First-principles data

Calculations on KCuPtSe5 (space group P21/m, #11) with r2SCAN+rVV10 yield a density of 5.96 g/cm³, an energy above competing phases of 48 meV/atom and a cohesive energy of 3.56 eV/atom.
With r2SCAN+rVV10, we obtain for Y6ZrN6F2 (space group R-3m, #166) a density of 5.94 g/cm³, an energy above competing phases of 26 meV/atom, a cohesive energy of 6.60 eV/atom and a states at Fermi level of 0.18 per eV per atom.
Calculations on Y3In3Se2S4 (space group P1, #1) with GGA-PBEsol yield a density of 4.856 g/cm³, a mean distance to the nearest neighbour of 2.825 Å, a lattice constant a of 6.840 Å, a lattice constant b of 6.840 Å, a lattice constant c of 7.908 Å and a mean distance from Se to its 3 nearest neighbours of 2.857 Å.
With r2SCAN+rVV10, we obtain for HgBeSe2 (space group Pna21, #33) a density of 6.91 g/cm³, an energy above competing phases of 32 meV/atom and a cohesive energy of 3.07 eV/atom.
With r2SCAN+rVV10, we obtain for antimony telluride (Sb2Te3) (space group Fdd2, #43) a density of 6.22 g/cm³. As measured, Sb2Te3 (R-3m) has a density of 6.44 g/cm³ (298 K).
Calculations on ordered Hf0.25Zr0.75P (space group P-6m2, #187) (P-6m2 site ordering, fraction of unlike pairs = 15%) with r²SCAN yield a density of 6.465 g/cm³, a mean distance to the nearest neighbour of 2.611 Å, a lattice constant a of 3.697 Å and a lattice constant c of 25.00 Å.
Calculations on a-Fe67Co18Nb8P7 with r²SCAN (remark: a learned potential made the glass) yield a density of 7.78 g/cm³.
With r²SCAN, we obtain for NiPt2Sn6 (space group P4bm, #100) a density of 10.06 g/cm³, an energy above competing phases of 35 meV/atom, a cohesive energy of 4.26 eV/atom and a states at Fermi level of 0.37 per eV per atom.
With r2SCAN+rVV10, we obtain for naquite (iron monosilicide) a density of 6.39 g/cm³, an energy above competing phases of -26 meV/atom, a cohesive energy of 5.17 eV/atom and a states at Fermi level of 0.33 per eV per atom. In experiments on FeSi (P213), the density is 6.16 g/cm³ (X-ray).
Calculations on SrGe5Te6 (space group C2/m, #12) with HSE06 yield a density of 5.817 g/cm³, a mean distance to the nearest neighbour of 2.886 Å, a lattice constant a of 7.605 Å, a lattice constant b of 12.88 Å, a lattice constant c of 7.475 Å and a β of the conventional cell of 108.5 °.
Calculations on non-crystalline Ge15Te10Se75 with r2SCAN+rVV10 (remark: a learned potential made the glass) yield a density of 4.399 g/cm³, a Young's modulus of 13.527 GPa, a mean coordination of 2.317, a mean bond length of 2.411 Å and a formation energy of -0.044 eV/atom.
Calculations on Au3Ge (space group Pmmn) with r²SCAN yield a density of 14.8 g/cm³.
With a learned potential, we obtain for non-crystalline As44Se56 a density of 4.251 g/cm³, a number density of 33.167 atoms/nm³ and a mean coordination of 2.448.
Calculations on non-crystalline 36.1Ga2O3·46.3SnO2·17.7SiO2 with r2SCAN+rVV10 (remark: a learned potential made the glass) yield a density of 5.395 g/cm³, a Young's modulus of 113.606 GPa, a mean coordination of the cations of 5.022, a mean bond length of 1.940 Å and a formation energy of -2.012 eV/atom.
With r²SCAN, we obtain for Sc11Se12 (space group Cmmm, #65) a density of 4.94 g/cm³, an energy above competing phases of 16 meV/atom, a cohesive energy of 5.12 eV/atom and a states at Fermi level of 0.55 per eV per atom.
Calculations on Ir4CuAl3 (space group P4/mmm, #123) with r²SCAN yield a density of 14.29 g/cm³, a mean distance to the nearest neighbour of 2.556 Å, a lattice constant a of 2.987 Å, a lattice constant c of 11.90 Å and a mean distance from the Ir site to its 8 nearest neighbours of 2.584 Å.
With r2SCAN+rVV10, we obtain for Na4Ag2PbBr4Cl4 (space group I4/mmm, #139) a density of 4.29 g/cm³ and a cohesive energy of 3.09 eV/atom.
Calculations on CaGeO2(O2) (space group P2/c) with r²SCAN yield a density of 3.56 g/cm³, an energy above competing phases of 239 meV/atom and a cohesive energy of 4.77 eV/atom.
Calculations on non-crystalline 42.2In2O3·32.6ZnO·19.3SnO2·5.9Ga2O3 with r2SCAN+rVV10 (remark: a learned potential made the glass) yield a density of 6.49 g/cm³.
Calculations on Rh4Pd3 (space group R-3m, #166) with GGA-PBEsol yield a density of 12.43 g/cm³, an energy above competing phases of 41 meV/atom and a states at Fermi level of 1.71 per eV per atom.
Calculations on Hf5Ga2C3 (space group R-3m, #166) with r²SCAN yield a density of 11.45 g/cm³, an energy above competing phases of 9 meV/atom, a cohesive energy of 6.94 eV/atom and a states at Fermi level of 0.23 per eV per atom.
With r²SCAN, we obtain for Y7Ge (space group Cmcm) a density of 4.63 g/cm³, an energy above competing phases of 51 meV/atom, a cohesive energy of 4.35 eV/atom and a states at Fermi level of 0.70 per eV per atom.
With r²SCAN, we obtain for Mg3WN4 (space group Pmn21) a density of 5.05 g/cm³, an energy above competing phases of -153 meV/atom and a cohesive energy of 5.11 eV/atom.
Calculations on non-crystalline 69.5Ta2O5·20.3ZrO2·10.2TiO2 with r2SCAN+rVV10 (remark: a learned potential made the glass) yield a density of 6.958 g/cm³, a Young's modulus of 92.252 GPa, a mean coordination of the cations of 5.676, a mean bond length of 1.973 Å and a formation energy of -3.098 eV/atom.